La4CoSnSb in Cmcm, No. 63 by r2SCAN → mean ε2 over 800–2500 nm (interband only, no Drude term) 22
ScZnAl2 in P4/mmm, No. 123 by r2SCAN → mean ε2 over 800–2500 nm (interband only, no Drude term) 21
Ti3TaC2 in R-3m by r2SCAN → mean ε2 over 800–2500 nm (interband only, no Drude term) 26
UCo2Ge2 in I4/mmm, No. 139 by r2SCAN → mean ε2 over 800–2500 nm (interband only, no Drude term) 24
Ta5Ru6Rh in Immm, No. 71 by r2SCAN → mean ε2 over 800–2500 nm (interband only, no Drude term) 33
Pd4Pt2Ag in R-3m, No. 166 by r2SCAN → mean ε2 over 800–2500 nm (interband only, no Drude term) 46
Ti4CoRh3 in P4/mmm, No. 123 by r2SCAN → mean ε2 over 800–2500 nm (interband only, no Drude term) 42
FePd3 in I4/mmm, No. 139 by r2SCAN → mean ε2 over 800–2500 nm (interband only, no Drude term) 45
Ba2Al3Si2 in C2/m, No. 12 by r2SCAN → mean ε2 over 800–2500 nm (interband only, no Drude term) 14
Ta2C in Pnma by r2SCAN → mean ε2 over 800–2500 nm (interband only, no Drude term) 34
La2RhPdGe4 in Amm2, No. 38 by r2SCAN → mean ε2 over 800–2500 nm (interband only, no Drude term) 25
Ti2Pd3Pt in Cmmm, No. 65 by r2SCAN → mean ε2 over 800–2500 nm (interband only, no Drude term) 36